Calculated properties

We ran DFT-r2SCAN on PtLu [Pnma, no. 62] and found that its resistivity times mean free path along worst axis is 22.4 ×10⁻¹⁶ Ω m².